We ran DFT-r2SCAN on As2Hf3Zr2 (C2/m, monoclinic) and found that its volume-specific absorption cross-section σ_abs/V of a small sphere in H₂O (400–700 nm) is 15 μm²/μm³ and its volume-specific absorption cross-section σ_abs/V of a small sphere in H₂O (700–1350 nm) is 5.0 μm²/μm³.

When Ni2RhCu (P4/mmm) is calculated with r²SCAN + SOC, the magnetization due to electron spin is 0.56 T.